According to PBEsol+DMFT, CoNiP [P4/nmm] ((100)-plane biaxial strain: +1.5%) has an electronic heat capacity coefficient γ of 1.494 mJ/(mol K²).